First-principles data

| Crystal | Space group | System | Theory | Remark | Result |
|---|---|---|---|---|---|
| K4CuSi2O7 | P-1 | - | r²SCAN+U | - | average spin moment per Cu atom including induced moments 1 μB |
| monoclinic La2SiO5 (010) with a tetragonal TaO2 (110) overlayer | - | - | r²SCAN+rVV10 with HSE06 band edges | this method failed a lab check: a barrier's change between two metals on one substrate | barrier height ΦBn 1.71 eV; barrier height ΦBp 4.53 eV |
| BaTe4O9 | C2/c, monoclinic | - | r²SCAN | - | density 5.48 g/cm^3; energy relative to competing phases -1 meV per atom; cohesive energy (E_coh) 4.07 eV atom⁻¹ |
| ScHfCu2 | Fm-3m, cubic | - | r²SCAN | - | perceptual lightness L* 71; color coordinate a* -2; yellowness (b*) 9; CIELAB chroma 9 |
| SrCaTi2Ge2O10 | P21, monoclinic | - | r²SCAN shifted to the HSE06 gap | - | long-wavelength refractive index 1.97; electronic dielectric constant 3.88; n at 589 nm 2.02; long-wavelength refractive-index anisotropy 0.146; birefringence (λ = 589 nm) 0.169; Abbe number Vd 27 |
| (33-1)-oriented MgZn2Se3 surface | Cc, monoclinic | - | r²SCAN | - | surface energy γ 0.46 J m-2 |
| C6H10INO2 | P-1, triclinic | - | r²SCAN+rVV10 | - | electron effective mass 4.40 mₑ |
| Pd3PtSb2 | Cmc21 | - | r²SCAN | - | intraband plasma frequency 3.00 eV; Fermi velocity vF (rms) 5.22 ×10⁵ m/s; ρλ 29.9 ×10⁻¹⁶ Ω m²; lowest plasma frequency ωp 2.87 eV; maximum plasma energy ħω_p 3.17 eV; ρλ along the most favorable axis 27.9 ×10⁻¹⁶ Ω m² |
| amorphous Al0.5Ge0.5O1.27N0.32 on GaN | - | - | r²SCAN with hybrid band edges | a learned potential made the glass; this method failed a lab check: barrier for electrons | conduction-band edge of Al0.5Ge0.5O1.27N0.32 above that of GaN 1.236 eV |
| CeSe2S | P21/m, monoclinic | - | HSE | - | theoretical band-gap energy 1.46 eV |
| monoclinic zirconia | P21/c, monoclinic | Ge–vacancy complex (GeZr–VZr) | PBE0 | Ge_Zr–v_Zr(-6) may not be converged | metastable trap level Et − Ev (-5/-6) 4.74 eV |
| BaCr2O4 | Pmmn, orthorhombic | - | r²SCAN+U | - | spacing between the uppermost valence band and the next one of like spin 0.00 eV |
| Sc2C (discandium carbide) | R-3m, rhombohedral | - | LDA | - | volume 16.8 Å^3/atom |
| Al11O15N | P1, triclinic | - | r²SCAN | - | lattice dilation term of the bandgap temperature coefficient at 300 K -0.18 meV/K; band gap shift due to zero-point lattice expansion -96 meV; band gap shift at 300 K due to zero-point and thermal lattice expansion -120 meV |
| SnGeTe2 | R3m, rhombohedral | Sn vacancy (VSn) | r²SCAN+rVV10 with HSE06 band edges | Its formation energy is below zero at every Fermi level, so either the crystal takes up this defect in bulk, or a competing phase that would limit it isn't listed | trap level Et − Ev (0/-1) 0.01 eV; trap depth Ec − Et (0/-1) 0.27 eV; trap level Et − Ev (-1/-2) 0.03 eV; trap depth Ec − Et (-1/-2) 0.25 eV |
| ScIn2AlN4 | R-3m | neutral Al-on-In antisite, 32-atom cell, from the pure elements | HSE | doubtful: it includes the strain energy of another functional's geometry | defect formation energy -2.37 eV |
| alpha-ZnP2 | P43212 | - | r²SCAN | - | root-mean-square displacement of Zn along one axis at 298 K 0.091 angstrom; root-mean-square displacement of P along one axis at 298 K 0.080 angstrom |
| β-W-type Nb3In | - | Na substitutional on In (NaIn), sublattice concentration 1/8 | r²SCAN | - | ΔE_sub 3.66 eV |
| (100)-oriented CaMg2Cu4 surface | I4/mmm, tetragonal | 13.1 Å thick | GGA-PBEsol | - | surface energy γ 1.30 J m-2 |
| Bi3CuS5 | C2/m, monoclinic | mobile electrons | HSE06 with spin–orbit coupling | - | 300 K Seebeck coefficient when doped to 1e+18 carriers per cubic centimeter -457 μV K⁻¹; 300 K Seebeck coefficient when doped to 1e+19 carriers per cubic centimeter -259 μV K⁻¹; 300 K Seebeck coefficient when doped to 1e+20 carriers per cubic centimeter -73 μV K⁻¹; 300 K Seebeck coefficient when doped to 1e+21 carriers per cubic centimeter -16 μV K⁻¹ |
| CaSn2Bi | P4/mmm, tetragonal | - | r²SCAN+rVV10 | - | spectral reflectance R(λ) at 450 nm 73 %; spectral reflectance R(λ) at 550 nm 79 %; spectral reflectance R(λ) at 633 nm 80 %; spectral reflectance R(λ) at 650 nm 80 % |
| Rb2K2Hg2O | C2/m | - | r²SCAN | - | enthalpy of formation -0.58 eV atom⁻¹ |
| KO2 (potassium superoxide) | Immm, orthorhombic | - | r²SCAN | - | logarithmic volume derivative of the magnetic moment 0.05; bulk modulus 26.9 GPa |
| Cs2KCrBr6 | Fm-3m, cubic | - | r²SCAN+rVV10 | - | theoretical band-gap energy 2.17 eV |